Calculated properties

crystal	symmetry	system	theory	energy of cleavage [J/m2]
YBiSSe2	R3m	sheet, 2 layers	PBE+D3(BJ)	0.43
ZrTi2SnS8	#6	sheet, N = 2 layers	PBE+D3(BJ)	0.43